Calculated properties

Task: estimate the r2SCAN+rVV10 result for P4₂/mnm GeO₂(100) deposited on I4/mcm KN₃(112).
Answer: work of separation 0.553 J m-2, d_min (film–substrate) 2.02 Å and interface dipole 2.31 eV

Q: What does r2SCAN+rVV10 give for Fm3̄m NdS(100) deposited on Pm3̄m VTc(100)?
A: The work of separation is 2.18 J m-2, the d_min (film–substrate) is 2.45 Å and the work function of NdS minus that of VTc is -1.71 eV.

Q: What does r2SCAN+rVV10 give for I4/mmm Ba₄Sb₂O(101) deposited on C2/c Y₂SiO₅(111̄)?
A: The work of separation is 1.17 J m-2, the d_min (film–substrate) is 2.48 Å and the interface dipole is -0.24 eV.

Q: What does r2SCAN+rVV10 give for I4/mcm CuAl₂(110) deposited on R3̄c GaF₃(0001) (remark: this method failed a lab check: work of separation)?
A: The work of separation is 2.21 J m-2.

Task: estimate the r2SCAN+rVV10 result for P4₁2₁2 SiO₂(101) deposited on Cmc2₁ Si₂N₂O(010).
Answer: work of separation 2.95 J m-2, d_min (film–substrate) 1.58 Å and interface dipole 2.48 eV

Task: estimate the r2SCAN+rVV10 result for I4mm BaSrTi2O6(100) [perovskite (110)] on F-43m InSb(110).
Answer: work of separation 0.63 J m-2, d_min (film–substrate) 2.17 Å and interface dipole -0.90 eV

Task: estimate the r2SCAN+rVV10 result for P4/mcc NbTe₄(100) deposited on P6₃/mmc CrSb(101̄1).
Answer: work of separation 1.24 J m-2, d_min (film–substrate) 2.53 Å and work function of NbTe₄ minus that of CrSb 1.19 eV

Task: estimate the r2SCAN+rVV10 result for I4̄2d SiO₂(001) deposited on Fm3̄m Tl₂PtCl₆(111), fit 3.
Answer: work of separation 0.705 J m-2, d_min (film–substrate) 2.03 Å and interface dipole 2.35 eV

Q: What does r2SCAN+rVV10 give for F4̄3m ZrCoBi(110) deposited on F4̄3m TiPtSn(110)?
A: The work of separation is 3.87 J m-2, the d_min (film–substrate) is 2.52 Å and the interface dipole is -0.90 eV.

Q: What does r2SCAN+rVV10 give for Pm3̄m YMg(110) deposited on Fd3̄m PrMg₂(110)?
A: The work of separation is 1.78 J m-2, the d_min (film–substrate) is 3.03 Å and the work function of YMg minus that of PrMg₂ is 0.56 eV.

Task: estimate the r2SCAN+rVV10 result for Pt(001) on NaTaO3(120) (orthorhombic perovskite structure) (remark: this method failed a lab check: a work of adhesion's change between two substrates).
Answer: work of separation 1.06 J m-2, work of adhesion (capped at twice the metal surface energy) 1.06 J m-2 and Young–Dupré contact angle 125 deg

Task: estimate the r2SCAN+rVV10 result for I4₁/amd Sn(100) deposited on Pmn2₁ TaIrTe₄(001).
Answer: work of separation 0.465 J m-2, d_min (film–substrate) 3.37 Å and work function of Sn minus that of TaIrTe₄ -0.445 eV

Task: estimate the r2SCAN+rVV10 result for R3m MoS2(0001) on F-43m ZnTe(111)B.
Answer: work of separation 0.15 J m-2, d_min (film–substrate) 2.43 Å and interface dipole -0.81 eV

Task: estimate the r2SCAN+rVV10 result for P2₁3 RuSi(110) deposited on Fm3̄m Rb₂Se(110).
Answer: work of separation 0.86 J m-2, d_min (film–substrate) 2.41 Å and interface dipole 3.54 eV

Task: estimate the r2SCAN+rVV10 result for Pnma Ca₃SiO(001) deposited on F4̄3m GaN(110).
Answer: work of separation 1.44 J m-2, d_min (film–substrate) 2.28 Å and interface dipole -2.02 eV

Q: What does r2SCAN+rVV10 give for P6₃/mmc Co(0001) deposited on P4/mmm TiAlN₂(001) [rock salt (100)]?
A: The work of separation is 3.26 J m-2, the d_min (film–substrate) is 2.11 Å and the work function of Co minus that of TiAlN₂ is 3.50 eV.

Q: What does r2SCAN+rVV10 give for F4̄3m AlSb(110) deposited on F4̄3m GaP(110)?
A: The work of separation is 0.89 J m-2, the d_min (film–substrate) is 2.40 Å and the interface dipole is -0.13 eV.

Task: estimate the r2SCAN+rVV10 result for Pca2₁ HfO₂(110) deposited on F4̄3m CdS(110).
Answer: work of separation 0.95 J m-2, d_min (film–substrate) 2.17 Å and interface dipole -0.93 eV

Q: What does r2SCAN+rVV10 give for P4₂/mnm TaO₂(100) deposited on Pnma SnS(100) (remark: this method failed a lab check: work of separation)?
A: The work of separation is 0.255 J m-2.

Task: estimate the r2SCAN+rVV10 result for F4̄3m BeTe(110) deposited on I4₁/amd BaCu₂O₂(101), fit 3.
Answer: work of separation 0.552 J m-2, d_min (film–substrate) 1.43 Å and interface dipole 1.24 eV

Task: estimate the r2SCAN+rVV10 result for P6₃/mmc Co(0001) deposited on P3̄m1 MgCl₂(0001) (remark: this method failed a lab check: work of separation).
Answer: work of separation 0.274 J m-2

Task: estimate the r2SCAN+rVV10 result for R3̄m Ti₈C₅(011̄2) deposited on Imm2 Cu₂SnTe₃(010).
Answer: work of separation 1.92 J m-2, d_min (film–substrate) 1.97 Å and work function of Ti₈C₅ minus that of Cu₂SnTe₃ -0.571 eV

Task: estimate the r2SCAN+rVV10 result for Fm-3m Na2Te(111) on P-3m1 CaMg2N2(0001).
Answer: work of separation 0.35 J m-2, d_min (film–substrate) 2.74 Å and interface dipole -0.49 eV

Task: estimate the r2SCAN+rVV10 result for Fd-3m ZrMo2(111) on P63/mmc Ru(0001).
Answer: work of separation 5.57 J m-2, d_min (film–substrate) 2.63 Å and work function of ZrMo₂ minus that of Ru -0.431 eV